DFT results

Compound & Space group & System & Functional & Remark & Result \\
\hline
ordered Zr5Mo0.5W0.5 & P-1 & - & hybrid DFT (HSE06) & - & volume per atom 22 Å³/atom \\
K2Cu2PaTe4 & C2/m & - & r²SCAN+rVV10 & - & magnetization M 0.0 μ_B/atom \\
Au5In2Ga & P1 & - & DFT (r2SCAN) & - & Fermi-level DOS including spin-orbit effects 0.33 per eV per atom \\
Ba & Cmcm & - & DFT (r2SCAN) & - & average Bader charge of Ba 0.00 e \\
Cu3Al(100) on top of GdAlO3(110) & - & - & r²SCAN+rVV10 & this method failed a lab check: work of separation & work of interfacial separation 1.31 J/m^2 \\
WP2 (tungsten phosphide) & Cmc21 & - & r²SCAN + SOC & The undoped crystal's own electrons and holes change the coefficient by 10 μV/K or more up to 10²¹ per cm³ at 300 K, up to 10²¹ at 600 K and up to 10²¹ at 900 K, and the second set's often at heavier doping and lower temperature too. Those values hang on the overlap, and on giving electrons and holes the same relaxation time. r2SCAN can close a real gap. HSE06 gives these bands no gap & thermoelectric power of the undoped crystal at room temperature 2 uV/K; thermoelectric power of the undoped crystal at 600 K 1 uV/K; thermoelectric power of the undoped crystal at 900 K 0 uV/K \\
Ta-Mo-Mn compound Ta6Mo5Mn & Immm & - & PBEsol+DMFT at 600 K with a fixed double counting & - & percentage of magnetic-ion-derived states at the poorer edge of the DMFT gap E_g, reported as 0 if E_g is zero or set by a wide band 0.00 % \\
V12Co8ZnSi3 (vanadium cobalt zinc silicide) & R-3m & (0001) facet & DFT (r2SCAN) & - & specific surface energy 2.6 J/m^2 \\
KInW2O8 & P-3m1 & - & DFT (r2SCAN) & - & volumetric mass density 5.05 g cm⁻³; energy relative to the most stable decomposition products 34 meV/atom; energy of cohesion 5.74 eV/atom \\
CdIn2PbO6 & R3 & - & LAK & doubtful: it includes the strain energy of another functional's geometry & ΔH_f -1.6 eV/atom \\
Sc-Zr-Fe compound Sc3ZrFe & Pnma & - & DFT (r2SCAN) & - & average Fe spin magnetic moment within the atomic sphere 1.19 Bohr magnetons \\
CaMg2Al2N4 (calcium magnesium aluminum nitride) & Cm & - & GW (G₀W₀@r²SCAN) & - & calculated minimum direct energy gap 4.03 eV; renormalisation factor Z at the valence-band maximum 0.77; quasiparticle weight at the conduction band minimum 0.82 \\
Ni-Pd-Pt-Zn compound NiPdPtZn & I-4m2 & - & r²SCAN + SOC & - & magnetic anisotropy field H_K 16 T; dimensionless magnetic hardness (κ) 5.42; theoretical (BH)_max 16 kJ/m³; spin magnetization μ₀M 0.28 T \\
NiN4H6O4 & C2/m & at 4 GPa & GAM & - & median optical transition energy 4.996 eV \\
Cs3In2P3 (cesium indium phosphide) & P21/m & - & r²SCAN+rVV10 & - & n(Cs 5p) per atom summed over filled states 5.9; cesium 5p band centre (filled states only, valence band top at zero) -9.18 eV; n(In 5s) per atom summed over filled states 1.0; indium 5s band centre (filled states only, valence band top at zero) -5.70 eV; n(In 5p) per atom summed over filled states 1.8; n(P 3p) per atom summed over filled states 4.2 \\
Gd3ScO (gadolinium scandium oxide) & Pm-3m & (110) facet, outermost layer GdScO, subsurface 2 Gd & DFT (r2SCAN) & - & workfunction 2.8 eV \\
TiMnCo4 & F-43m & Al substituting for Co, 1 in 16 & DFT (r2SCAN) & doubtful & a-axis length 6.674 Å; avg. dopant–NN distance (6 neighbors) 2.387 Å; change in average atomic volume 1.359 % \\
Ga substituting for Ge or Si at the C49-TiSi2(010)/Si0.5Ge0.5(001) interface & - & 1.62×10¹⁴ per cm² & DFT (r2SCAN) & a nearly equal site gives another shift; an idealized interface; this method failed its lab check & substitutional impurity energy on the silicon site in the bulk region of Si0.5Ge0.5, referenced to the principal interface site 0.74 eV; substitutional impurity energy on the germanium site in the bulk region of Si0.5Ge0.5, referenced to the principal interface site 0.76 eV; ΔE (replacing Si in Si0.5Ge0.5 atomic layer 6, with respect to the main interface site) 0.65 eV; relative energy (substituting for Si in atomic layer 3 of Si0.5Ge0.5, vs. main interface site) 0.37 eV; energy with respect to the main interfacial site when replacing silicon in the first atomic layer of Si0.5Ge0.5 0.01 eV; energy with respect to the main interfacial site when replacing germanium in the first atomic layer of Si0.5Ge0.5 0.00 eV \\
Pd2In2Al & P-3m1 & - & DFT (r2SCAN) & - & average Bader charge of Pd -1.24 e; average Bader charge of In 0.45 e; average Bader charge of Al 1.58 e \\
CaCu2O3 (calcium copper oxide) & Cmmm & - & Boltzmann equation in r²SCAN+U & - & off-diagonal share of the phonon thermal conductivity at room temperature in an r2SCAN+U BTE calculation 7.51 %; average frequency-normalised phonon broadening at room temperature from r2SCAN+U Boltzmann transport calculations 4.00 % \\
Mg-Hf-Zn compound MgHfZn3 & Cmcm & - & DFT (r2SCAN) & - & interband part of Im ε(ω) at a photon energy of 3 eV 14; interband part of Im ε(ω) at a photon energy of 5 eV 7.1 \\
Y-Ga-Al compound Y3Ga3Al & C2/m & - & DFT (r2SCAN) & - & electric field gradient V_zz at Al -1.05 ×10²¹ V/m²; quadrupole asymmetry parameter for aluminum 0.99; absolute value of eQV_zz/h at the aluminum nucleus 3.73 MHz; maximum aluminum nuclear quadrupole resonance (NQR) frequency 0.990 MHz \\
ScRh3(110) on top of cubic ZnS(110) & - & - & r²SCAN+rVV10 & this method failed a lab check: work of separation & work of interfacial separation 2.36 J/m^2 \\
Y2CdSe4 (yttrium cadmium selenide) & Pnma & (100) facet & r²SCAN+rVV10 & - & specific surface energy 0.7 J/m^2 \\
Zr2RhPt3Si4 (zirconium rhodium platinum silicide) & P-4m2 & neutral Va_Si (site 1 of 3), 40-atom cell & DFT-PBEsol & - & density of states N(E) averaged over approximately E_F ± 0.4 eV 0.359 states/eV per atom \\
LiVCl4 (lithium vanadium chloride) & P-1 & at 300 K & r²SCAN+U+rVV10 & - & lattice thermal conductivity (κ_l) along [100] 6.2 W/m·K; lattice thermal conductivity along the b axis 2.5 W/m·K; lattice thermal conductivity along [001] 1.4 W/m·K \\
ZnCu2GeTe2S2 & C2 & - & HSE06 + SOC & - & undoped conductivity σ divided by scattering time τ at 600 K 0.00058 ×10¹⁸ per Ω m s; undoped conductivity σ divided by scattering time τ at 900 K 0.024 ×10¹⁸ per Ω m s \\
Pb2NaICl4 & C2/m & - & r²SCAN+rVV10 & - & hull distance 34 meV/atom; energy of cohesion 3.22 eV/atom; volumetric mass density 5.32 g cm⁻³; formation energy with SOC -1.389 eV/atom \\
CsRbCaCl4 & I4mm & -1.2% biaxial strain in the (001) plane & DFT (r2SCAN) & - & volume per atom 34 Å³/atom \\
CaCoSi (calcium cobalt silicide) & P4/nmm & (001) facet, slab: large & DFT (r2SCAN) & - & DFT-r2SCAN adsorption energy of atomic hydrogen -0.20 eV; DFT-r2SCAN adsorption energy of atomic nitrogen -1.33 eV; r2SCAN adsorption energy of H relative to that of N 1.13 eV \\
Gd3GeO5N & Cmc21 & - & r²SCAN+U ΔSCF, scaled to measurement & - & estimated position of the lowest-energy 4f–5d absorption of trivalent cerium 2.64 eV \\
Mg-Ta-Ir compound MgTa4Ir5 & P4/mmm & - & DFT (r2SCAN) & metallic, and in good metals electrons carry most of the heat & K/μ 2.50; longitudinal sound velocity v_L 4.51 km/s; transverse elastic wave velocity v_t 2.30 km/s; mean sound velocity v_m 2.58 km/s; characteristic Debye temperature Θ 307 K; lower limit of lattice thermal conductivity 0.81 W/m·K \\